First-principles data

orthorhombic CaZrO3 / r2SCAN+D3(BJ)-ATM (remark: without LO-TO splitting) / top optical phonon: 775 cm-1